{"compound": "CsRbSrI4", "space_group": "I4mm", "method": "r2SCAN shifted to the HSE06 gap + SOC", "direct absorption edge (α = 1 μm⁻¹) [eV]": 4.50, "computed energy difference ΔE (absorption onset minus band gap) [eV]": 0.08, "direct absorption edge (α = 10 μm⁻¹) [eV]": 5.13, "optical absorption coefficient for vertical transitions at a wavelength of 589 nm [per μm]": 0.00, "η_max of an ideal 0.5 μm thick solar cell (direct transitions only) [%]": 0.0}
{"compound": "K2AgNbO4", "space_group": "I-4", "method": "r2SCAN shifted to the HSE06 gap", "direct absorption edge (α = 1 μm⁻¹) [eV]": 4.63, "computed energy difference ΔE (absorption onset minus band gap) [eV]": 1.10, "direct absorption edge (α = 10 μm⁻¹) [eV]": 4.93, "optical absorption coefficient for vertical transitions at a wavelength of 589 nm [per μm]": 0.00, "η_max of an ideal 0.5 μm thick solar cell (direct transitions only) [%]": 0.0}
{"compound": "C22H22CuN8O4", "space_group": "P-1", "method": "r2SCAN+rVV10 shifted to the HSE06 gap", "direct absorption edge (α = 1 μm⁻¹) [eV]": 4.15, "computed energy difference ΔE (absorption onset minus band gap) [eV]": 0.55, "direct absorption edge (α = 10 μm⁻¹) [eV]": 4.45, "optical absorption coefficient for vertical transitions at a wavelength of 589 nm [per μm]": 0.00, "η_max of an ideal 0.5 μm thick solar cell (direct transitions only) [%]": 0.1}
{"compound": "HoAlO3 perovskite", "method": "r2SCAN shifted to the HSE06 gap", "remark": "4f levels left out", "direct absorption edge (α = 1 μm⁻¹) [eV]": 7.82, "computed energy difference ΔE (absorption onset minus band gap) [eV]": 0.19, "direct absorption edge (α = 10 μm⁻¹) [eV]": 8.23, "optical absorption coefficient for vertical transitions at a wavelength of 589 nm [per μm]": 0.00, "η_max of an ideal 0.5 μm thick solar cell (direct transitions only) [%]": 0.0}
{"compound": "CaWO4", "space_group": "I41/amd", "method": "r2SCAN shifted to the HSE06 gap", "direct absorption edge (α = 1 μm⁻¹) [eV]": 6.20, "computed energy difference ΔE (absorption onset minus band gap) [eV]": 0.18, "direct absorption edge (α = 10 μm⁻¹) [eV]": 6.62, "optical absorption coefficient for vertical transitions at a wavelength of 589 nm [per μm]": 0.00, "η_max of an ideal 0.5 μm thick solar cell (direct transitions only) [%]": 0.0}
{"compound": "C5H9NO2PbS", "space_group": "P21", "method": "r2SCAN+rVV10 shifted to the HSE06 gap", "direct absorption edge (α = 1 μm⁻¹) [eV]": 4.39, "computed energy difference ΔE (absorption onset minus band gap) [eV]": 0.25, "direct absorption edge (α = 10 μm⁻¹) [eV]": 4.41, "optical absorption coefficient for vertical transitions at a wavelength of 589 nm [per μm]": 0.00, "η_max of an ideal 0.5 μm thick solar cell (direct transitions only) [%]": 0.0}
{"compound": "Ni3OF5", "space_group": "P1", "method": "r2SCAN+U shifted to the HSE06 gap", "direct absorption edge (α = 1 μm⁻¹) [eV]": 2.98, "computed energy difference ΔE (absorption onset minus band gap) [eV]": 0.17, "direct absorption edge (α = 10 μm⁻¹) [eV]": 3.55, "optical absorption coefficient for vertical transitions at a wavelength of 589 nm [per μm]": 0.00, "η_max of an ideal 0.5 μm thick solar cell (direct transitions only) [%]": 3.8}
{"compound": "In(SeO3)(OH)", "space_group": "P-1", "method": "r2SCAN shifted to the HSE06 gap", "direct absorption edge (α = 1 μm⁻¹) [eV]": 5.20, "computed energy difference ΔE (absorption onset minus band gap) [eV]": 0.03, "direct absorption edge (α = 10 μm⁻¹) [eV]": 5.55, "optical absorption coefficient for vertical transitions at a wavelength of 589 nm [per μm]": 0.00, "η_max of an ideal 0.5 μm thick solar cell (direct transitions only) [%]": 0.0}
{"compound": "RbAsF4", "space_group": "P21", "method": "r2SCAN shifted to the HSE06 gap", "direct absorption edge (α = 1 μm⁻¹) [eV]": 6.23, "computed energy difference ΔE (absorption onset minus band gap) [eV]": 0.03, "direct absorption edge (α = 10 μm⁻¹) [eV]": 6.24, "optical absorption coefficient for vertical transitions at a wavelength of 589 nm [per μm]": 0.00, "η_max of an ideal 0.5 μm thick solar cell (direct transitions only) [%]": 0.0}
{"compound": "Rb3VO3S", "space_group": "P21/m", "method": "r2SCAN shifted to the HSE06 gap", "direct absorption edge (α = 1 μm⁻¹) [eV]": 4.44, "computed energy difference ΔE (absorption onset minus band gap) [eV]": 0.05, "direct absorption edge (α = 10 μm⁻¹) [eV]": 4.49, "optical absorption coefficient for vertical transitions at a wavelength of 589 nm [per μm]": 0.00, "η_max of an ideal 0.5 μm thick solar cell (direct transitions only) [%]": 0.0}
{"compound": "Rb3CeHo2S6", "space_group": "C2/m", "method": "r2SCAN+rVV10 shifted to the HSE06 gap", "remark": "4f levels left out", "direct absorption edge (α = 1 μm⁻¹) [eV]": 3.16, "computed energy difference ΔE (absorption onset minus band gap) [eV]": 0.23, "direct absorption edge (α = 10 μm⁻¹) [eV]": 5.45, "optical absorption coefficient for vertical transitions at a wavelength of 589 nm [per μm]": 0.00, "η_max of an ideal 0.5 μm thick solar cell (direct transitions only) [%]": 2.6}
{"compound": "Li2TlBiCl6", "space_group": "R-3", "method": "r2SCAN+rVV10 shifted to the HSE06 gap", "direct absorption edge (α = 1 μm⁻¹) [eV]": 4.19, "computed energy difference ΔE (absorption onset minus band gap) [eV]": 0.09, "direct absorption edge (α = 10 μm⁻¹) [eV]": 4.61, "optical absorption coefficient for vertical transitions at a wavelength of 589 nm [per μm]": 0.00, "η_max of an ideal 0.5 μm thick solar cell (direct transitions only) [%]": 0.0}
{"compound": "K2Fe(SO4)2·6H2O", "space_group": "P21/c", "method": "r2SCAN+U shifted to the HSE06 gap", "direct absorption edge (α = 1 μm⁻¹) [eV]": 6.50, "computed energy difference ΔE (absorption onset minus band gap) [eV]": 2.17, "direct absorption edge (α = 10 μm⁻¹) [eV]": 8.18, "optical absorption coefficient for vertical transitions at a wavelength of 589 nm [per μm]": 0.00, "η_max of an ideal 0.5 μm thick solar cell (direct transitions only) [%]": 0.0}
{"compound": "LiBiCdF6", "space_group": "P-31c", "method": "r2SCAN shifted to the HSE06 gap + SOC", "direct absorption edge (α = 1 μm⁻¹) [eV]": 5.25, "computed energy difference ΔE (absorption onset minus band gap) [eV]": 0.19, "direct absorption edge (α = 10 μm⁻¹) [eV]": 5.37, "optical absorption coefficient for vertical transitions at a wavelength of 589 nm [per μm]": 0.00, "η_max of an ideal 0.5 μm thick solar cell (direct transitions only) [%]": 0.0}
{"compound": "Rb3TbDy2O6", "space_group": "C2/m", "method": "r2SCAN shifted to the HSE06 gap", "remark": "4f levels left out", "direct absorption edge (α = 1 μm⁻¹) [eV]": 5.22, "computed energy difference ΔE (absorption onset minus band gap) [eV]": 0.15, "direct absorption edge (α = 10 μm⁻¹) [eV]": 5.52, "optical absorption coefficient for vertical transitions at a wavelength of 589 nm [per μm]": 0.00, "η_max of an ideal 0.5 μm thick solar cell (direct transitions only) [%]": 0.0}
{"compound": "YNiF5", "space_group": "C2/c", "method": "r2SCAN+U shifted to the HSE06 gap", "direct absorption edge (α = 1 μm⁻¹) [eV]": 6.60, "computed energy difference ΔE (absorption onset minus band gap) [eV]": 0.24, "direct absorption edge (α = 10 μm⁻¹) [eV]": 8.80, "optical absorption coefficient for vertical transitions at a wavelength of 589 nm [per μm]": 0.00, "η_max of an ideal 0.5 μm thick solar cell (direct transitions only) [%]": 0.0}
{"compound": "Bi3Mg2Nb3O14", "space_group": "R-3m", "method": "r2SCAN shifted to the HSE06 gap + SOC", "direct absorption edge (α = 1 μm⁻¹) [eV]": 3.17, "computed energy difference ΔE (absorption onset minus band gap) [eV]": 0.28, "direct absorption edge (α = 10 μm⁻¹) [eV]": 3.50, "optical absorption coefficient for vertical transitions at a wavelength of 589 nm [per μm]": 0.00, "η_max of an ideal 0.5 μm thick solar cell (direct transitions only) [%]": 3.1}
{"compound": "K2MgSiSe4", "space_group": "I-42m", "method": "r2SCAN+rVV10 shifted to the HSE06 gap", "direct absorption edge (α = 1 μm⁻¹) [eV]": 4.15, "computed energy difference ΔE (absorption onset minus band gap) [eV]": 0.44, "direct absorption edge (α = 10 μm⁻¹) [eV]": 4.50, "optical absorption coefficient for vertical transitions at a wavelength of 589 nm [per μm]": 0.00, "η_max of an ideal 0.5 μm thick solar cell (direct transitions only) [%]": 0.0}
{"compound": "Li3Tl3CdCl8", "space_group": "R-3m", "method": "r2SCAN+rVV10 shifted to the HSE06 gap", "direct absorption edge (α = 1 μm⁻¹) [eV]": 4.06, "computed energy difference ΔE (absorption onset minus band gap) [eV]": 1.13, "direct absorption edge (α = 10 μm⁻¹) [eV]": 4.20, "optical absorption coefficient for vertical transitions at a wavelength of 589 nm [per μm]": 0.00, "η_max of an ideal 0.5 μm thick solar cell (direct transitions only) [%]": 0.0}
{"compound": "GdLuV2O8", "space_group": "I-4m2", "method": "r2SCAN shifted to the HSE06 gap", "direct absorption edge (α = 1 μm⁻¹) [eV]": 4.75, "computed energy difference ΔE (absorption onset minus band gap) [eV]": 0.28, "direct absorption edge (α = 10 μm⁻¹) [eV]": 5.19, "optical absorption coefficient for vertical transitions at a wavelength of 589 nm [per μm]": 0.00, "η_max of an ideal 0.5 μm thick solar cell (direct transitions only) [%]": 0.0}
{"compound": "K3MgH5", "space_group": "I4/mcm", "method": "r2SCAN shifted to the HSE06 gap", "direct absorption edge (α = 1 μm⁻¹) [eV]": 4.51, "computed energy difference ΔE (absorption onset minus band gap) [eV]": 0.08, "direct absorption edge (α = 10 μm⁻¹) [eV]": 5.09, "optical absorption coefficient for vertical transitions at a wavelength of 589 nm [per μm]": 0.00, "η_max of an ideal 0.5 μm thick solar cell (direct transitions only) [%]": 0.0}
{"compound": "SrNi2V2O8", "space_group": "R-3", "method": "r2SCAN+U shifted to the HSE06 gap", "direct absorption edge (α = 1 μm⁻¹) [eV]": 4.19, "computed energy difference ΔE (absorption onset minus band gap) [eV]": 0.00, "direct absorption edge (α = 10 μm⁻¹) [eV]": 4.58, "optical absorption coefficient for vertical transitions at a wavelength of 589 nm [per μm]": 0.00, "η_max of an ideal 0.5 μm thick solar cell (direct transitions only) [%]": 0.0}
{"compound": "BaPb2Cl6", "space_group": "P-31m", "method": "r2SCAN+rVV10 shifted to the HSE06 gap", "direct absorption edge (α = 1 μm⁻¹) [eV]": 4.98, "computed energy difference ΔE (absorption onset minus band gap) [eV]": 0.41, "direct absorption edge (α = 10 μm⁻¹) [eV]": 5.30, "optical absorption coefficient for vertical transitions at a wavelength of 589 nm [per μm]": 0.00, "η_max of an ideal 0.5 μm thick solar cell (direct transitions only) [%]": 0.0}
{"compound": "C4H8GeO8", "space_group": "P21/c", "method": "r2SCAN+rVV10 shifted to the HSE06 gap", "direct absorption edge (α = 1 μm⁻¹) [eV]": 6.93, "computed energy difference ΔE (absorption onset minus band gap) [eV]": 0.06, "direct absorption edge (α = 10 μm⁻¹) [eV]": 7.15, "optical absorption coefficient for vertical transitions at a wavelength of 589 nm [per μm]": 0.00, "η_max of an ideal 0.5 μm thick solar cell (direct transitions only) [%]": 0.0}